* Ba2H2BrCl in P4mm: r2SCAN electrons per atom (filled shells, Ba 5p) 6.0, band centre from the valence band top (filled shells, Ba 5p) -11.43 eV, electrons per atom (filled shells, H 1s) 1.7, band centre from the valence band top (filled shells, H 1s) -0.47 eV, electrons per atom (filled shells, Br 4p) 5.8, band centre from the valence band top (filled shells, Br 4p) -2.21 eV
* cubic Mg6GeO8 in Fm-3m, #225, (100)-oriented surface, top layer O, then Mg4O2, from the bulk band edges: HSE06 surface electron affinity 0.5 eV
* monoclinic Y4SbTe2Se in P2/m, #10: r2SCAN+rVV10 interband ε2 (3 eV) 5.4, interband ε2 (5 eV) 8.6
* triclinic NiHCl4 in P-1, #2: r2SCAN+U+rVV10 mean Bader charge (Ni) 1.16 e, mean Bader charge (H) 0.36 e, mean Bader charge (Cl) -0.38 e
* BaNpSe3 in Pnma, 237Np Mössbauer spectrum: r2SCAN+rVV10 isomer shift against NpAl2 (Np) 1 mm/s
* tetragonal MgP2 in P4_32_12, #96, magnesium vacancy (V_Mg), in the growth that favours it most: r2SCAN with HSE06 band edges (remark: further charges may be stable) formation energy with Fermi level in mid gap 2.42 eV
* monoclinic CuMgCoF6 in C2/c, #15: r2SCAN+U (remark: without LO-TO splitting) highest zone-center phonon 542 cm⁻¹
* hexagonal Zr2CuGa3 in P6_3/mmc, #194: r2SCAN quadrupole coupling size (Cu) 12.8 MHz, highest NQR line (Cu) 6.38 MHz, field gradient Vzz (Ga) 5.76 ×10²¹ V/m², field gradient's asymmetry (Ga) 0.79, quadrupole coupling size (Ga) 23.8 MHz, highest NQR line (Ga) 13.1 MHz
* monoclinic Pd3Te2Se2 in C2/m, #12: r2SCAN permittivity at 633 nm (ε1) -15, permittivity at 633 nm (ε2) 18
* Ta2PtPd4 in C2/m: r2SCAN-L (remark: doubtful: it includes the strain energy of another functional's geometry) formation energy -0.5 eV per atom
* rhombohedral CuAsS2 in R-3, #148: r2SCAN hole mass (in the ab plane) 2.6 m_e, hole mass (along c) 0.64 m_e
* tetragonal Sr2MnNbO6 in I4/m, #87: r2SCAN+U bulk over shear modulus 1.96, longitudinal sound speed 6.89 km/s, transverse sound speed 3.79 km/s, mean sound speed 4.23 km/s, Debye temperature 543 K, minimum lattice thermal conductivity 1.5 W/(m K)
* rhombohedral Sr2RhGe in R3m, #160: r2SCAN+rVV10 mean Bader charge (Sr) 0.95 e, mean Bader charge (Rh) -1.29 e, mean Bader charge (Ge) -0.61 e
* orthorhombic BaCaInN in Cmcm, #63: r2SCAN+rVV10 width of hyperbolic range 0.79 eV, mean interband ε2 from 800 to 2500 nm 6.7
* orthorhombic YScO3 (yttrium scandate) in Ibca, #73: GW (G0W0 from r2SCAN) computed band gap 6.2 eV; vs expt.: YScO3 (amorphous): band gap 6.0 eV (film)
* orthorhombic Cs2MnTe2 in Ibam, #72: r2SCAN mean spins with what they induce (Mn) 4.89 μB
* rhombohedral Ca6MgNi in R-3m, #166: r2SCAN reflectance (450 nm) 63 %, reflectance (550 nm) 68 %, reflectance (633 nm) 76 %, reflectance (650 nm) 77 %
* Mg6S5Se in P-3m1: PBEsol hole mass (harmonic mean over directions) 0.504 m_e, shear modulus (Hill average) 52.68 GPa, Young's modulus (Hill average) 128.2 GPa, elastic constant C11 145.6 GPa, elastic constant C12 40.53 GPa
* Pmn21 Ag3PS4(100) on P-4m2 HgCdTe2(001) [zincblende (100)]: r2SCAN+rVV10 with HSE06 band edges valence offset (film less substrate) -0.53 eV, conduction offset (film less substrate) 1.34 eV
* triclinic Hg2NpO4 in P-1, #2: r2SCAN+rVV10 electron mass (along a) 1.9 m_e, electron mass (at 16° from [01−1]) 16 m_e, electron mass (at 18° from the normal to the ac plane) 18 m_e
* eta-Mo4Co2C: r2SCAN magnetic moment 0.3 μB per atom
* orthorhombic BaB2Se6 in Cmce, #64, arsenic on the selenium site (As_Se), site 16g at 0.21 0.19 0.59: HSE06 transition level above valence band (+1/0) 0.84 eV, transition level below conduction band (+1/0) 1.87 eV, transition level above valence band (0/-1) 1.23 eV, transition level below conduction band (0/-1) 1.48 eV
* tetragonal FePd2 in I4/mmm, #139: PBEsol phonon-limited resistivity at 300 K along the best direction 2.19 μΩ cm, mean spin polarisation of a current that phonons alone scatter 87 %, size of the mean spin polarisation of a current that phonons alone scatter 87 %, largest spin polarisation along any direction of a current that phonons alone scatter 92 %
* PdNi2CoIn2 in Cmmm: vdW-DF-C09 magnetic moment 0.4 μB per atom
* orthorhombic SrRhZn in Pnma, #62: r2SCAN mean Bader basin volume (Sr) 18.5 Å³, mean Bader basin volume (Rh) 26.6 Å³, mean Bader basin volume (Zn) 18.1 Å³
* monoclinic ordered Cd0.25Zn0.75S0.75Te0.25 in Cm, #8, -1.5% uniaxial strain along [100]: revPBE0 lowest optical phonon at the zone centre (negative if imaginary) 36.24 cm⁻¹
* rhombohedral VSiO2 in R-3m, #166: PBEsol density of states within about 0.4 eV of the Fermi level 0.532 states/eV per atom
* Sr2GeO4 in P21/c, As on Ge's site, in the growth that favours it most: r2SCAN with HSE06 band edges formation energy with Fermi level at valence band top (charge +1) -3.28 eV, formation energy with Fermi level at valence band top (charge -1) 4.77 eV
* orthorhombic ordered Hg0.25Zn0.75Te in Pmn2_1, #31, nitrogen on the tellurium site (N_Te), site 4b at 0.24 0.66 0.36, in the growth that favours it most: r2SCAN+rVV10 with HSE06 band edges formation energy with Fermi level in mid gap 2.70 eV
* monoclinic LaTeO4Cl in C2/m, #12: r2SCAN electron effective mass 1.60 electron masses
* tetragonal Nb2CrFe in P4/mmm, #123: r2SCAN states at the Fermi level 0.63 per eV per atom
* Sc2TiNi4Si4 in Immm: r2SCAN resistivity times mean free path along worst axis 27.3 ×10⁻¹⁶ Ω m²